DFT results

intermetallic MnFe2 (Fmmm, #69) / DFT (PBEsol) (remark: another spin order may be lower) / total spin moment per formula unit: 5.16 μB
intermetallic Sc2Ni2In (P4/mbm, #127) / DFT (r2SCAN) / net moment: 0.00 μB/formula unit
Cu3Br2Cl (Imm2) / r²SCAN+rVV10 / net moment per formula unit: 0.00 μB
intermetallic FeNiPd7 (Fmm2, #42) / DFT (PBEsol) (remark: another spin order may be lower) / total spin moment per formula unit: 6.20 μB
FeNi5As (P4/mmm) / LAK (remark: other calculations of this phase find no net moment) / magnetic moment: 5.93 μB/formula unit
As16 Au1 Be8 Ge7 (I-4, #82) / DFT (r2SCAN) / net moment: 0.00 μB/formula unit
elpasolite Cs2NaLaF6 / DFT (r2SCAN) / net magnetic moment: 0.00 μB/formula unit
cubic LaCoO3 / AM05 (remark: doubtful; other calculations of this phase find no net moment) / magnetic moment per formula unit: 1.47 μB
molybdenum mercury phosphide MoHg8P15 (Cm, #8) / r²SCAN+rVV10 / net magnetic moment: 0.00 μB/formula unit
intermetallic Sc2TcCu (Fm-3m, #225) / r²SCAN+rVV10 / magnetic moment per formula unit: 0.00 μB
chromium ruthenium phosphide CrRuP (Pnma, #62) / rSCAN / total magnetic moment: 0.00 μB per formula unit
BN (Fmm2) / HSE06+D3 / total spin moment per formula unit: 0.00 μB
Fe2 Ni2 S3 Te1 Tl2 (C2, #5) / DFT-LDA (remark: not the ground state) / total spin moment: 4.02 μB per formula unit
Ba1 Ge7 P12 (R-3, #148) / DFT (r2SCAN) / magnetic moment: 0.00 μB/formula unit
Cr2 Se1 Te1 (Pmn2_1, #31) / DFT-LDA / total magnetic moment: 0.00 μB per formula unit
RbBa4Nb11O22 (P4/mmm) / DFT (r2SCAN) / net magnetic moment: 0.00 μB/formula unit
WCl4 (C2/m) / revTPSS / magnetic moment: 0.00 μB per formula unit
barium iron lead oxide Ba2FePbO6 (Fm-3m, #225) / vdW-DF-cx (remark: not the ground state) / total spin moment: 3.38 μB/formula unit
Al1 Sb1 Se2 Zn2 (Imm2, #44) / hybrid DFT (HSE06) / magnetic moment: 0.00 μB per formula unit
As1 Li1 O6 Rh2 (C2/m, #12) / DFT (r2SCAN) / magnetic moment: 0.00 μB/formula unit
Tl2Ti2BrCl5 (C2) / r²SCAN+U+rVV10 / total magnetic moment: 0.00 μB per formula unit
titanium nitride Ti3N (R-3, #148) / DFT (r2SCAN) / total magnetic moment: 0.00 μB per formula unit
tin manganese sulfide SnMn2S6 (P-3m1, #164) / hybrid DFT (HSE06) (remark: another spin order may be lower) / net moment per formula unit: 6.00 μB
AgAuTe2 (P-3m1) / r²SCAN+rVV10 / net magnetic moment: 0.00 μB per formula unit
SrIrFeB2 (I-4m2) / AM05+SOC (remark: another spin order may be lower) / total magnetic moment: 0.51 μB per formula unit
Tl2RuCl2Br4 (C2/m) / r²SCAN-L (remark: another spin order may be lower) / net moment: 2.00 μB/formula unit
molybdenum aluminum boride Mo3Al4B2 (Cmmm, #65) / DFT (r2SCAN) (remark: the magnetic order is undecided) / total spin moment: 0.56 μB per formula unit
intermetallic W2Co3Pt4 (C2/m, #12) / hybrid DFT (HSE06) (remark: doubtful: the cell isn't fully relaxed) / magnetic moment: 6.00 μB per formula unit
YZrNi2Si2 (Pmn21) / DFT (r2SCAN) / magnetic moment: 0.00 μB per formula unit
double perovskite NiMnIn2O6 / r²SCAN+U / magnetic moment: 5.0 μB/formula unit
CaLa6ThC10 (P2/m) / DFT (PBEsol) / total magnetic moment per formula unit: 0.00 μB
lanthanum cobalt indium germanide La7Co4InGe12 (P4/m, #83) / DFT (r2SCAN) / net magnetic moment: 0.00 μB/formula unit